Simulation summary

When nitrogen substituting for oxygen in CeHf3O8 (P-1, #2) (site 2i at 0.01 0.48 0.12) is calculated with r2SCAN with HSE06 band edges, the unpaired electrons (charge +3) is 0.00, the unpaired electrons (charge +2) is 1, the unpaired electrons (charge +1) is 0.00 and the unpaired electrons (charge -1) is 0.00.
We ran r2SCAN with HSE06 band edges on phosphorus substituting for silicon in Ag4CdSi2S7 (Cc, #9) (site 4a at 0.14 0.19 0.72) and found that its unpaired electrons (charge +1) is 0.00, its unpaired electrons (charge 0) is 1 and its unpaired electrons (charge -1) is 0.00.
We ran r2SCAN with HSE06 band edges on Zr on Y's site in Y2WO6 (P212121) (site 4a at 0.02 0.1 0.47) (remark: further charges may be stable) and found that its unpaired electrons (charge +1) is 0.00 and its unpaired electrons (charge 0) is 1.
When iron substituting for magnesium in inverse spinel MgGa2O4 (Imma, #74) is calculated with r2SCAN with HSE06 band edges, the unpaired electrons (charge +3) is 3, the unpaired electrons (charge +2) is 2, the unpaired electrons (charge +1) is 5 and the unpaired electrons (charge 0) is 4.
We ran r2SCAN with HSE06 band edges on a chromium interstitial defect in B-Ta2O5 and found that its unpaired electrons (charge 0) is 0.00.
When vanadium substituting for tin in Mg2SnGeP4 (I-4, #82) is calculated with r2SCAN with HSE06 band edges, the unpaired electrons (charge +1) is 0.00, the unpaired electrons (charge 0) is 1 and the unpaired electrons (charge -1) is 2.
We ran r2SCAN with HSE06 band edges on a sodium vacancy defect in NaVO2F2 (P21, #4) and found that its unpaired electrons (charge 0) is 1 and its unpaired electrons (charge -1) is 0.00.
We ran r2SCAN with HSE06 band edges on an oxygen vacancy defect in Ti3O3N2 (Cm, #8) (site 2a at 0.91 0 0.56) (remark: further charges may be stable) and found that its unpaired electrons (charge +2) is 0.00 and its unpaired electrons (charge +1) is 1.